When cubic Nb6VGa [Pm-3] is calculated with r²SCAN, the V local moment is 1.20 Bohr magnetons.
When orthorhombic PuIBrCl [Imm2] is calculated with r2SCAN+rVV10, the Pu local moment is 4.74 Bohr magnetons, the I local moment is -0.05 Bohr magnetons and the Br local moment is -0.04 Bohr magnetons.